Formula  Symmetry  Functional  Polycrystalline P-wave velocity [km s⁻¹]  Transverse elastic wave velocity in the polycrystal [km s⁻¹]  Debye temperature (elastic) [K]
OsRuSe$_{4}$  P2$_{1}$/c  DFT-PBEsol  5.719  3.354  427.3
ordered Cs$_{0.75}$Rb$_{0.25}$HSe  P1  DFT (r2SCAN)  2.156  1.092  113.4